Crystal & Space group & Theory & Result \\
\hline
Rb & Im-3m & GGA-PBEsol & cell volume 172.7 Å³; number of atoms in the cell 2 \\
Pr17Dy6YO36 & P1 & r2SCAN meta-GGA & volume of the unit cell (Z = 1) 1015 Å³; volume per atom 16.91 Å³ \\
ordered Zn0.25Cd0.75O & P-43m & vdW-DF2 & cell volume V 133.5 Å³; number of atoms in the cell 8 \\
NbRhSi & Pnma & r2SCAN meta-GGA & cell volume V (Z = 4) 175.6 Å³ \\
Rb2AgBiCl6 & P4/mmm & GGA-PBE & conventional cell volume 335.0 Å³; number of formula units Z 1 \\
Sc4ZrN4 & R-3m & r2SCAN meta-GGA & unit-cell volume (hexagonal axes, Z = 3) 352.9 Å³ \\
NaFe2O4 & P2_1/m & r2SCAN meta-GGA & unit cell volume 165.6 Å³; number of atoms in the cell 14; volume per atom 11.83 Å³ \\
Pt2B & P6_3/mmc & MACE-MPA-0 (a learned potential that was trained on PBE), at its own relaxed structure and not DFT's & unit-cell volume 79.08 Å³; number of formula units Z 2 \\